Pd1 Pt1 Sb2 (P-3m1, no. 164); DFT (r2SCAN); avg. Bader charge (Pd): -0.31 e; avg. Bader charge (Pt): -0.80 e; avg. Bader charge (Sb): 0.56 e
As1 Ca4 O1 P1 (I4mm, no. 107), O vacancy (VO); r2SCAN with HSE06 band edges (remark: further charges may be stable); emission linewidth at 300 K for hole capture by the 0 charge state: 0.34 eV
P1 Te3 Y4 (Cmmm, no. 65); r2SCAN+rVV10; modulus of rigidity: 41.1 GPa; Young's modulus of elasticity: 103 GPa; Poisson's ratio ν: 0.26; ρ: 5.81 g cm⁻³; incompressibility K: 70.3 GPa; universal anisotropy factor A<sub>U</sub>: 1.1
LiMgAsO4 (Pnma); DFT (r2SCAN); modulus of rigidity: 57.9 GPa; Young's modulus of elasticity: 142 GPa; Poisson's ratio ν: 0.23; ρ: 3.75 g cm⁻³; incompressibility K: 87.9 GPa; universal anisotropy factor A<sub>U</sub>: 0.18
(110)-oriented Ag1 Ga1 La1 Sc1 surface (F-43m, no. 216), 7.6 Å film; DFT (PBEsol); work function: 3.32 eV
chalcopyrite CdSiAs<sub>2</sub>; an optimally tuned hybrid (PBE-based); tuned amount of Fock exchange in the short range: 25.2 %; Wannier function spread (tuning orbital): 3.39 Å²
Bi1 Cl6 V1 (R-3, no. 148), +2% uniaxial strain along [0001], other dimensions held; DFT (r2SCAN); calculated bandgap energy: 0.72 eV
P4/mmm MnPt(101) on R-3 ZnPtF6(01-12); r2SCAN+rVV10 with HSE06 band edges (remark: this method failed a lab check: a barrier's change between two metals on one substrate); Schottky barrier to the conduction band: 2.24 eV; Schottky barrier to the valence band: 2.03 eV